Computed values

SrPbH$_4$ (strontium lead hydride) (space group P-6m2, no. 187)
functional: PET-OMat-S (machine-learned potential)
enthalpy of formation: -0.02 eV per atom

KCa2YO4 (space group Fmm2)
functional: r²SCAN
enthalpy of formation: -2.97 eV per atom

LiIrTe$_2$ (lithium iridium telluride) (space group P-3m1, no. 164)
functional: r²SCAN
enthalpy of formation: -0.60 eV per atom

Hf$_2$ZrS$_3$Se$_3$ (space group Cm, no. 8)
functional: r²SCAN
remark: doubtful: it includes the strain energy of another functional's geometry
enthalpy of formation: -1.68 eV per atom

LaIrSb (space group Pnma)
functional: r²SCAN
enthalpy of formation: -0.99 eV per atom

SrAlGeH (space group P3m1)
functional: r2SCAN+rVV10
remark: doubtful: it includes the strain energy of another functional's geometry
enthalpy of formation: -0.63 eV per atom

chalcopyrite LiGaTe$_2$
functional: LDA
enthalpy of formation: -0.59 eV per atom

HfZrTi$_2$Mo$_2$N$_6$ (space group Pm, no. 6)
functional: MACE-MPA-0 (machine-learned potential)
enthalpy of formation: -1.26 eV per atom

rock-salt NaF
functional: r2SCAN+rVV10
enthalpy of formation: -2.98 eV per atom
observed: formation enthalpy -573.6 kJ/mol, or -2.972 eV/atom (villiaumite, 298 K)

CsGaO2 (space group I-42d)
functional: r²SCAN
enthalpy of formation: -1.98 eV per atom

Sr-Pd compound SrPd (space group Cmcm, no. 63)
functional: PET-OMAD-S (machine-learned potential)
enthalpy of formation: -0.54 eV per atom

LiAg2Sb (space group Cmcm)
functional: r²SCAN
enthalpy of formation: -0.20 eV per atom

Hf-Nb-V compound HfNbV$_4$ (space group F-43m, no. 216)
functional: PBE
enthalpy of formation: -0.01 eV per atom

AlThTe$_3$ (aluminum thorium telluride) (space group R-3, no. 148)
functional: r2SCAN+rVV10
enthalpy of formation: -0.90 eV per atom

MgBe2F6 (space group C2)
functional: r²SCAN
enthalpy of formation: -3.52 eV per atom

MoTaW2 (space group P4mm)
functional: PBE
enthalpy of formation: -0.11 eV per atom

GaSeI (space group R3m, no. 160)
functional: HSE06+D3
enthalpy of formation: -0.61 eV per atom

Mg(OH)$_2$·H$_2$O (space group P2$_1$, no. 4)
functional: r2SCAN+rVV10
enthalpy of formation: -1.56 eV per atom

CaGd$_2$O$_4$ (calcium gadolinium oxide) (space group Cmcm, no. 63)
functional: r²SCAN
enthalpy of formation: -3.49 eV per atom

Fe$_4$NiP (iron nickel phosphide) (space group P4/mcc, no. 124)
functional: r²SCAN
enthalpy of formation: -0.01 eV per atom

Cs$_2$SCl$_6$ (space group Fm-3m, no. 225), without spin polarization
functional: r²SCAN
enthalpy of formation: -1.23 eV per atom

ordered Hg$_{0.5}$Zn$_{0.5}$S (space group P3m1, no. 156)
functional: PET-MAD-S 1.6 (machine-learned potential)
enthalpy of formation: -0.59 eV per atom

Fe-Ni-Rh compound Fe$_2$NiRh (space group I4/mmm, no. 139)
functional: r²SCAN
enthalpy of formation: -0.11 eV per atom

InCl$_3$ (indium chloride) (space group P6$_3$/mcm, no. 193)
functional: r2SCAN+rVV10
enthalpy of formation: -1.39 eV per atom
observed: InCl3 (C2/m): formation enthalpy -537 kJ/mol (298 K)